Computed values

At the HSE level, MnMoN2 (space group P6_3/mmc, no. 194) (remark: other calculations of this phase find no net moment) shows a total magnetic moment per formula unit of 3.10 μB.

According to HSE12s, FeCoPt (space group I4mm) has a total spin moment of 5.81 μB/formula unit.

According to r2SCAN+rVV10, Ta5C3Sb (space group P-3m1, no. 164) has a net moment of 0.00 μB/formula unit.

At the GGA-PBE level, Si2N2ICl (space group Pc, no. 7) shows a net moment of 0.00 μB/formula unit.

According to r²SCAN, Ba2UO2F6 (space group P-1, no. 2) has a total spin moment per formula unit of 0.00 μB.

At the r²SCAN level, Li2Ni2TiO5 (space group C2/m) shows a magnetic moment of 0.00 μB/formula unit.

According to r²SCAN, ErFeAl (space group Amm2, no. 38) (remark: 4f moments left out) has a net moment of 0.71 μB/formula unit.

According to HSEsol, Nb2MoReS8 (space group P3m1, no. 156) (remark: another spin order may be lower) has a total magnetic moment of 0.98 μB/formula unit.

At the r²SCAN level, V8Al7 (space group P4_2/mnm, no. 136) shows a total spin moment of 0.00 μB/formula unit.

According to r²SCAN, Sr4Al6MoO16 (space group I-4m2, no. 119) has a magnetic moment of 0.00 μB per formula unit.

At the r²SCAN level, Ba2Au17 (space group R-3m, no. 166) shows a total spin moment of 0.00 μB per formula unit.

According to r²SCAN, Nb3B3C (space group Cmcm, no. 63) has a magnetic moment per formula unit of 0.00 μB.